Computed values

Crystal  Symmetry  Functional  Remark  Result
monoclinic ordered Cd₀.₅Hg₀.₅S₀.₂₅Te₀.₇₅  Pm, No. 6  PBEsol  -  volume of the conventional unit cell 256.1 Å³; number of atoms in the cell 8
orthorhombic Cs₂MgSi  Cmcm, No. 63  PET-OMat-S (machine-learned potential)  -  volume of the conventional unit cell 686.8 Å³; number of formula units Z 4; volume per atom 42.93 Å³
trigonal NbTe₆Ti₂  P3̄1m, No. 162  rev-vdW-DF2  -  volume of the conventional unit cell (Z = 1) 237.9 Å³
orthorhombic MnSbTi  Pnma, No. 62  MACE-MPA-0 (machine-learned potential)  -  volume of the conventional unit cell (12 atoms) 209.2 Å³; volume per atom 17.43 Å³
orthorhombic BaO₆PbZr₂  Pmm2, No. 25  PBEsol  -  volume of the conventional unit cell (10 atoms) 146.1 Å³
monoclinic AlAu₃NiPd₃  C2/c, No. 15  PBEsol  -  volume of the conventional unit cell 474.3 Å³; number of formula units Z 4
monoclinic BaSi₂  P2₁/m, No. 11  LAK  -  volume of the conventional unit cell (Z = 4) 392.6 Å³
Pb2VO2(SeO3)2Cl  P21  revTPSS  -  volume of the conventional unit cell (Z = 2) 447.2 Å³
rhombohedral AlBiO₃  R32, No. 155  PBE  -  volume of the conventional unit cell (hexagonal axes, Z = 6) 375.9 Å³; volume per atom 12.53 Å³
orthorhombic BrCdHgS  Cmmm, No. 65  vdW-DF-cx  -  volume of the conventional unit cell (Z = 8) 848.3 Å³; volume per atom 26.51 Å³
tetragonal NaSn  P4/mmm, No. 123  revPBE  -  volume of the conventional unit cell 55.70 Å³; number of formula units Z 1
trigonal ordered GaP₀.₅As₀.₂₅Sb₀.₂₅  P3m1, No. 156  GFN1-xTB (tight binding)  -  volume of the conventional unit cell (8 atoms) 194.8 Å³
Pb3BiV3O12  Cc  r2SCAN0  -  volume of the conventional unit cell 1244 Å³; number of formula units Z 4
B2NAs  Cm  PBEsol  -  volume of the conventional unit cell 227.3 Å³; number of atoms in the cell 24
tetragonal BaSr₄Y₄  I4/mmm, No. 139  PBEsol  -  volume of the conventional unit cell (18 atoms) 713.5 Å³
monoclinic CuO  C2/c  r2SCAN+U+rVV10  -  volume of the conventional unit cell (Z = 4) 82.40 Å³; volume per atom 10.30 Å³
tetragonal AlN  P4₂/mnm, No. 136  r²SCAN  -  volume of the conventional unit cell (8 atoms) 86.44 Å³
hexagonal MoN₂  P6₃/mmc, No. 194  r²SCAN  -  volume of the conventional unit cell (6 atoms) 56.64 Å³
rhombohedral CuF₆Li₃  R3̄, No. 148  r²SCAN  -  volume of the conventional unit cell (hexagonal axes) 598.8 Å³; number of formula units Z 6
triclinic C₃H₅N₉  P1̄, No. 2  HSE06+D3  -  volume of the conventional unit cell 334.2 Å³; number of formula units Z 2
TaNb2WSe8  Pmm2  r2SCAN+D3(BJ)  -  volume of the conventional unit cell (12 atoms) 261.6 Å³
cubic CuRu₂  Fm3̄m, No. 225  r²SCAN  -  volume of the conventional unit cell (Z = 4) 177.2 Å³; volume per atom 14.76 Å³
orthorhombic AuCsS₃U  Cmcm, No. 63  r²SCAN  doubtful: the cell isn't fully relaxed  volume of the conventional unit cell (Z = 4) 665.0 Å³
hexagonal Pd₂Si  P6̄2m, No. 189  PBEsol  -  volume of the conventional unit cell 124.8 Å³; number of atoms in the cell 9
orthorhombic RhV₆W  Cmmm, No. 65  r²SCAN  -  volume of the conventional unit cell (Z = 2) 216.5 Å³; volume per atom 13.53 Å³
tetragonal CaCoMoO₆Sr  I4̄, No. 82  SevenNet-0 (machine-learned potential)  -  volume of the conventional unit cell 248.6 Å³; number of atoms in the cell 20
trigonal F₆Li₂Mo  P312, No. 149  WC  -  volume of the conventional unit cell (Z = 1) 100.7 Å³; volume per atom 11.19 Å³
monoclinic As₄Ni₂Pd₂TiZr₂  Pm, No. 6  r²SCAN  -  volume of the conventional unit cell (11 atoms) 182.8 Å³
orthorhombic GaNi₅P₂Sr  Cmcm, No. 63  r²SCAN  -  volume of the conventional unit cell 504.7 Å³; number of formula units Z 4
tetragonal AgPtTaZn  I4̄m2, No. 119  r²SCAN  -  volume of the conventional unit cell 127.1 Å³; number of formula units Z 2
rhombohedral ordered In₀.₄Ga₀.₆P  R3m, No. 160  GFN1-xTB (tight binding)  -  volume of the conventional unit cell (hexagonal axes, 30 atoms) 711.1 Å³
zinc-blende GaN  -  PET-OMAD-S (machine-learned potential)  -  volume of the conventional unit cell 91.07 Å³; number of formula units Z 4